Computed values

r2SCAN + spin-orbit coupling gives electrons in HIO3 (P212121) a Seebeck coefficient at 300 K (doping 1e+18 per cm³) of -551 μV/K, a Seebeck coefficient at 300 K (doping 1e+19 per cm³) of -354 μV/K, a Seebeck coefficient at 300 K (doping 1e+20 per cm³) of -168 μV/K and a Seebeck coefficient at 300 K (doping 1e+21 per cm³) of -47 μV/K.

HSE06 + spin-orbit coupling gives holes in tetragonal O$_6$Sc$_2$Sr$_3$ (I4/mmm) a Seebeck coefficient at 300 K (doping 1e+18 per cm³) of 559 μV/K, a Seebeck coefficient at 300 K (doping 1e+19 per cm³) of 361 μV/K, a Seebeck coefficient at 300 K (doping 1e+20 per cm³) of 165 μV/K and a Seebeck coefficient at 300 K (doping 1e+21 per cm³) of 50 μV/K.

HSE06 + spin-orbit coupling predicts that electrons as charge carriers in monoclinic MgSb$_2$Se$_4$ (C2/m) has a Seebeck coefficient at 300 K (doping 1e+18 per cm³) of -348 μV/K, a Seebeck coefficient at 300 K (doping 1e+19 per cm³) of -166 μV/K and a Seebeck coefficient at 300 K (doping 1e+20 per cm³) of -57 μV/K.

HSE06 + spin-orbit coupling predicts that holes in rhombohedral silver(I) hexafluoroarsenate (R$\bar{3}$) (remark: The holes are so heavy that they may hop rather than move in bands, which the calculation assumes) has a Seebeck coefficient at 300 K (doping 1e+18 per cm³) of 883 μV/K, a Seebeck coefficient at 300 K (doping 1e+19 per cm³) of 685 μV/K, a Seebeck coefficient at 300 K (doping 1e+20 per cm³) of 486 μV/K and a Seebeck coefficient at 300 K (doping 1e+21 per cm³) of 286 μV/K.

r2SCAN + spin-orbit coupling gives holes in rhombohedral Ba$_3$O$_9$Sc$_4$ (R$\bar{3}$) a Seebeck coefficient at 300 K (doping 1e+18 per cm³) of 581 μV/K, a Seebeck coefficient at 300 K (doping 1e+19 per cm³) of 385 μV/K, a Seebeck coefficient at 300 K (doping 1e+20 per cm³) of 208 μV/K and a Seebeck coefficient at 300 K (doping 1e+21 per cm³) of 116 μV/K.

HSE06 + spin-orbit coupling predicts that holes in orthorhombic AlInS$_5$Sr$_2$ (Cmc2$_1$) has a Seebeck coefficient at 300 K (doping 1e+18 per cm³) of 669 μV/K, a Seebeck coefficient at 300 K (doping 1e+19 per cm³) of 472 μV/K, a Seebeck coefficient at 300 K (doping 1e+20 per cm³) of 283 μV/K and a Seebeck coefficient at 300 K (doping 1e+21 per cm³) of 122 μV/K.

r2SCAN + spin-orbit coupling gives electrons as charge carriers in beta-selenious anhydride a Seebeck coefficient at 300 K (doping 1e+18 per cm³) of -622 μV/K, a Seebeck coefficient at 300 K (doping 1e+19 per cm³) of -424 μV/K, a Seebeck coefficient at 300 K (doping 1e+20 per cm³) of -233 μV/K and a Seebeck coefficient at 300 K (doping 1e+21 per cm³) of -82 μV/K.

r2SCAN + spin-orbit coupling gives holes in Cu2GeTe3 (Imm2) (remark: The undoped crystal's own electrons and holes change the coefficient by 10 μV/K or more up to 10²¹ per cm³ at 300 K, up to 10²¹ at 600 K and up to 10²¹ at 900 K, and the second set's often at heavier doping and lower temperature too. Those values, of which some even have their sign reversed, hang on the overlap, and on giving electrons and holes the same relaxation time. r2SCAN can close a real gap) a Seebeck coefficient at 300 K (doping 1e+18 per cm³) of -1 μV/K, a Seebeck coefficient at 300 K (doping 1e+19 per cm³) of -1 μV/K, a Seebeck coefficient at 300 K (doping 1e+20 per cm³) of 2 μV/K and a Seebeck coefficient at 300 K (doping 1e+21 per cm³) of 20 μV/K.